DFT results

DFT (r2SCAN) gives InPd (space group Cmcm) a reflectance (450 nm) of 45 %, a reflectance (550 nm) of 56 %, a reflectance (633 nm) of 75 % and a reflectance (650 nm) of 77 %. r2SCAN+rVV10 gives AgTe2 (space group Pnnm) a reflectance (450 nm) of 40 %, a reflectance (550 nm) of 37 %, a reflectance (633 nm) of 34 % and a reflectance (650 nm) of 34 %. DFT (r2SCAN) gives Au2Pt (space group R-3m) a reflectance (450 nm) of 57 %, a reflectance (550 nm) of 63 %, a reflectance (633 nm) of 66 % and a reflectance (650 nm) of 67 %. DFT (r2SCAN) predicts that Ga2Rh5Y3 (space group P4/mbm) has a reflectance (450 nm) of 38 %, a reflectance (550 nm) of 55 %, a reflectance (633 nm) of 59 % and a reflectance (650 nm) of 59 %.